With r2SCAN+rVV10, we obtain for La8Sb4AsTe3 (space group #166) a g(E_F) of 0.40 per eV per atom.
With r²SCAN, we obtain for SrAuInGa2 (space group #44) a Drude plasma frequency of 5.69 eV, an rms electron group velocity at E_F of 9.31 ×10⁵ m/s, a ρ·λ of 14.4 ×10⁻¹⁶ Ω m², a smallest intraband plasma frequency of 5.48 eV, a Drude plasma energy (maximum over directions) of 5.79 eV and a product of resistivity and electron mean free path along the most favourable axis of 13.5 ×10⁻¹⁶ Ω m².
Calculations on LaScInN3 (space group #44) (with the lattice vectors of YScInN3) with HSE06 yield a calculated energy gap of 1.7 eV.
With PET-OMAD-S (machine-learned potential), we obtain for Al4P2AsSb (space group #121) a ΔH_f of -0.4 eV/atom.
Calculations on Ag2VCl6 (space group #14) with r2SCAN+U+rVV10 yield a magnetic polarization J of 0.061 T.
Calculations on La2Ir5Ga4 (space group #69) with r²SCAN yield a volume-normalized absorption cross section of a small nanosphere in water (400–700 nm) of 17 μm²/μm³ and a volume-normalized absorption cross section of a small nanosphere in water (700–1350 nm) of 4.9 μm²/μm³.
Calculations on K2GdIrO6 (space group #225) with r²SCAN yield a spectral reflectance R(λ) at 450 nm of 35 %, a spectral reflectance R(λ) at 550 nm of 40 %, a spectral reflectance R(λ) at 633 nm of 32 % and a spectral reflectance R(λ) at 650 nm of 32 %.
Calculations on the point defect Si_i in sinoite (disilicon dinitride oxide) with r2SCAN with HSE06 band edges yield a charge-state transition level (2+/3+) referenced to the VBM of 0.49 eV, a charge-state transition level (2+/3+) under the CBM of 6.11 eV, a charge-state transition level (+/2+) referenced to the VBM of 2.64 eV, a charge-state transition level (+/2+) under the CBM of 3.97 eV, a charge-state transition level (0/+) referenced to the VBM of 3.90 eV and a charge-state transition level (0/+) under the CBM of 2.71 eV.